compound; symmetry; functional; calculated energy gap [eV]
Mo3Cu; Pm-3n; DFT (LDA); 0.00